Compound, Symmetry, Theory, ε2^inter(3 eV), ε2^inter(5 eV)
Ca2Cu3Zn2, C2/m, r²SCAN, 6.5, 3.5